DFT results

Formula & Space group & Case & Method & Remark & Result \\
\hline
PbZr$_3$O$_7$ & P2$_1$/m, monoclinic & valence-band holes & HSE06 with spin–orbit coupling & - & Seebeck coefficient S at T = 600 K and doping concentration 1e+18 cm⁻³ 719 μV K⁻¹; Seebeck coefficient S at T = 600 K and doping concentration 1e+19 cm⁻³ 521 μV K⁻¹; Seebeck coefficient S at T = 600 K and doping concentration 1e+20 cm⁻³ 322 μV K⁻¹; Seebeck coefficient S at T = 600 K and doping concentration 1e+21 cm⁻³ 125 μV K⁻¹ \\
Dy$_2$O$_3$ & P$\bar{3}$m1, trigonal & valence-band holes & r²SCAN with spin–orbit coupling & - & Seebeck coefficient S at T = 600 K and doping concentration 1e+18 cm⁻³ 697 μV K⁻¹; Seebeck coefficient S at T = 600 K and doping concentration 1e+19 cm⁻³ 500 μV K⁻¹; Seebeck coefficient S at T = 600 K and doping concentration 1e+20 cm⁻³ 314 μV K⁻¹; Seebeck coefficient S at T = 600 K and doping concentration 1e+21 cm⁻³ 175 μV K⁻¹ \\
Ba3Sb2O6 & P-1 & holes & HSE06 with spin–orbit coupling & The holes are so heavy that they may hop rather than move in bands, which the calculation assumes & Seebeck coefficient S at T = 600 K and doping concentration 1e+18 cm⁻³ 686 μV K⁻¹; Seebeck coefficient S at T = 600 K and doping concentration 1e+19 cm⁻³ 488 μV K⁻¹; Seebeck coefficient S at T = 600 K and doping concentration 1e+20 cm⁻³ 288 μV K⁻¹; Seebeck coefficient S at T = 600 K and doping concentration 1e+21 cm⁻³ 71 μV K⁻¹ \\
delafossite-type CuNbN$_2$ & - & valence-band holes & HSE06 with spin–orbit coupling & - & Seebeck coefficient S at T = 600 K and doping concentration 1e+18 cm⁻³ 509 μV K⁻¹; Seebeck coefficient S at T = 600 K and doping concentration 1e+19 cm⁻³ 320 μV K⁻¹; Seebeck coefficient S at T = 600 K and doping concentration 1e+20 cm⁻³ 186 μV K⁻¹; Seebeck coefficient S at T = 600 K and doping concentration 1e+21 cm⁻³ 142 μV K⁻¹ \\
Sc$_2$Rh$_5$SiB$_2$ & P4/mbm, tetragonal & valence-band holes & HSE06 with spin–orbit coupling & - & Seebeck coefficient S at T = 600 K and doping concentration 1e+18 cm⁻³ -18 μV K⁻¹; Seebeck coefficient S at T = 600 K and doping concentration 1e+19 cm⁻³ -18 μV K⁻¹; Seebeck coefficient S at T = 600 K and doping concentration 1e+20 cm⁻³ -19 μV K⁻¹; Seebeck coefficient S at T = 600 K and doping concentration 1e+21 cm⁻³ -25 μV K⁻¹ \\
MgSn(SO$_4$)$_2$ & C2/m, monoclinic & conduction electrons & r²SCAN with spin–orbit coupling & - & Seebeck coefficient S at T = 600 K and doping concentration 1e+18 cm⁻³ -722 μV K⁻¹; Seebeck coefficient S at T = 600 K and doping concentration 1e+19 cm⁻³ -523 μV K⁻¹; Seebeck coefficient S at T = 600 K and doping concentration 1e+20 cm⁻³ -327 μV K⁻¹; Seebeck coefficient S at T = 600 K and doping concentration 1e+21 cm⁻³ -143 μV K⁻¹ \\
Bi$_2$O$_2$Se & I4/mmm, tetragonal & valence-band holes & HSE06 with spin–orbit coupling & - & Seebeck coefficient S at T = 600 K and doping concentration 1e+18 cm⁻³ 706 μV K⁻¹; Seebeck coefficient S at T = 600 K and doping concentration 1e+19 cm⁻³ 511 μV K⁻¹; Seebeck coefficient S at T = 600 K and doping concentration 1e+20 cm⁻³ 316 μV K⁻¹; Seebeck coefficient S at T = 600 K and doping concentration 1e+21 cm⁻³ 152 μV K⁻¹ \\
AgBi$_2$InS$_5$ & Cmc2$_1$, orthorhombic & conduction electrons & r²SCAN with spin–orbit coupling & The undoped crystal's own electrons and holes change the coefficient by 10 μV/K or more up to 10¹⁸ per cm³ at 900 K, and the second set's often at heavier doping and lower temperature too. Those values hang on the gap, and on giving electrons and holes the same relaxation time. r2SCAN usually makes a gap too narrow. HSE06 gives these bands a gap of 1.51 eV & Seebeck coefficient S at T = 600 K and doping concentration 1e+18 cm⁻³ -587 μV K⁻¹; Seebeck coefficient S at T = 600 K and doping concentration 1e+19 cm⁻³ -390 μV K⁻¹; Seebeck coefficient S at T = 600 K and doping concentration 1e+20 cm⁻³ -207 μV K⁻¹; Seebeck coefficient S at T = 600 K and doping concentration 1e+21 cm⁻³ -82 μV K⁻¹ \\
Sr$_3$CaTi$_4$O$_{12}$ & C2, monoclinic & conduction electrons & HSE06 with spin–orbit coupling & - & Seebeck coefficient S at T = 600 K and doping concentration 1e+18 cm⁻³ -710 μV K⁻¹; Seebeck coefficient S at T = 600 K and doping concentration 1e+19 cm⁻³ -512 μV K⁻¹; Seebeck coefficient S at T = 600 K and doping concentration 1e+20 cm⁻³ -318 μV K⁻¹; Seebeck coefficient S at T = 600 K and doping concentration 1e+21 cm⁻³ -142 μV K⁻¹ \\
HgCd$_4$S$_5$ & R3m, rhombohedral & valence-band holes & HSE06 with spin–orbit coupling & - & Seebeck coefficient S at T = 600 K and doping concentration 1e+18 cm⁻³ 619 μV K⁻¹; Seebeck coefficient S at T = 600 K and doping concentration 1e+19 cm⁻³ 421 μV K⁻¹; Seebeck coefficient S at T = 600 K and doping concentration 1e+20 cm⁻³ 224 μV K⁻¹; Seebeck coefficient S at T = 600 K and doping concentration 1e+21 cm⁻³ 74 μV K⁻¹ \\
BaAg2SnS4 & I222 & holes & r²SCAN with spin–orbit coupling & The undoped crystal's own electrons and holes change the coefficient by 10 μV/K or more up to 10¹⁸ per cm³ at 900 K, and the second set's often at heavier doping and lower temperature too. Those values hang on the gap, and on giving electrons and holes the same relaxation time. r2SCAN usually makes a gap too narrow. HSE06 gives these bands a gap of 1.38 eV & Seebeck coefficient S at T = 600 K and doping concentration 1e+18 cm⁻³ 497 μV K⁻¹; Seebeck coefficient S at T = 600 K and doping concentration 1e+19 cm⁻³ 301 μV K⁻¹; Seebeck coefficient S at T = 600 K and doping concentration 1e+20 cm⁻³ 128 μV K⁻¹ \\
CsTa(PO4)2 & C2/m & hole-type charge carriers & r²SCAN with spin–orbit coupling & The holes are so heavy that they may hop rather than move in bands, which the calculation assumes & Seebeck coefficient S at T = 600 K and doping concentration 1e+18 cm⁻³ 786 μV K⁻¹; Seebeck coefficient S at T = 600 K and doping concentration 1e+19 cm⁻³ 588 μV K⁻¹; Seebeck coefficient S at T = 600 K and doping concentration 1e+20 cm⁻³ 390 μV K⁻¹; Seebeck coefficient S at T = 600 K and doping concentration 1e+21 cm⁻³ 195 μV K⁻¹ \\
Zn$_2$(HPO$_3$)$_2$·5H$_2$O & P$\bar{1}$, triclinic & valence-band holes & r²SCAN with spin–orbit coupling & The holes are so heavy that they may hop rather than move in bands, which the calculation assumes & Seebeck coefficient S at T = 600 K and doping concentration 1e+18 cm⁻³ 776 μV K⁻¹; Seebeck coefficient S at T = 600 K and doping concentration 1e+19 cm⁻³ 577 μV K⁻¹; Seebeck coefficient S at T = 600 K and doping concentration 1e+20 cm⁻³ 379 μV K⁻¹; Seebeck coefficient S at T = 600 K and doping concentration 1e+21 cm⁻³ 178 μV K⁻¹ \\
h-BN & P63/mmc & electrons & r²SCAN with spin–orbit coupling & - & Seebeck coefficient S at T = 600 K and doping concentration 1e+18 cm⁻³ -692 μV K⁻¹; Seebeck coefficient S at T = 600 K and doping concentration 1e+19 cm⁻³ -494 μV K⁻¹; Seebeck coefficient S at T = 600 K and doping concentration 1e+20 cm⁻³ -298 μV K⁻¹; Seebeck coefficient S at T = 600 K and doping concentration 1e+21 cm⁻³ -123 μV K⁻¹ \\
Sr$_3$SiO & Imma, orthorhombic & valence-band holes & r²SCAN with spin–orbit coupling & The undoped crystal's own electrons and holes change the coefficient by 10 μV/K or more up to 10¹⁸ per cm³ at 600 K and up to 10¹⁹ at 900 K, and the second set's often at heavier doping and lower temperature too. Those values hang on the gap, and on giving electrons and holes the same relaxation time. r2SCAN usually makes a gap too narrow. HSE06 gives these bands a gap of 0.58 eV & Seebeck coefficient S at T = 600 K and doping concentration 1e+18 cm⁻³ 335 μV K⁻¹; Seebeck coefficient S at T = 600 K and doping concentration 1e+19 cm⁻³ 310 μV K⁻¹; Seebeck coefficient S at T = 600 K and doping concentration 1e+20 cm⁻³ 151 μV K⁻¹; Seebeck coefficient S at T = 600 K and doping concentration 1e+21 cm⁻³ 53 μV K⁻¹ \\
SrRh$_2$(P$_2$O$_7$)$_2$ & P$\bar{1}$, triclinic & conduction electrons & r²SCAN with spin–orbit coupling & - & Seebeck coefficient S at T = 600 K and doping concentration 1e+18 cm⁻³ -725 μV K⁻¹; Seebeck coefficient S at T = 600 K and doping concentration 1e+19 cm⁻³ -527 μV K⁻¹; Seebeck coefficient S at T = 600 K and doping concentration 1e+20 cm⁻³ -331 μV K⁻¹; Seebeck coefficient S at T = 600 K and doping concentration 1e+21 cm⁻³ -146 μV K⁻¹ \\